compound	symmetry	functional	high-energy cut-off of the phonon spectrum [meV]
NaCl-type YP	-	r2SCAN	41
Mn5Si3-type Mo5Si3	-	r2SCAN	58
SrLaPt2As2	P-3m1	PBEsol with spin–orbit coupling	29
Zr2CS MAX phase	-	r2SCAN	71
Pd5AlSi	No. 123	r2SCAN	43
HfGeSe	No. 129	r2SCAN	30
YHf2N3	No. 164	PBEsol with spin–orbit coupling	67
SrPd4B	Pnma	r2SCAN	72
Y4AsP2S	No. 10	r2SCAN	39
SrCaNi2In4	No. 38	r2SCAN	24
La3PbC	Pm-3m	r2SCAN	49
SrHgSn	No. 186	PBEsol with spin–orbit coupling	19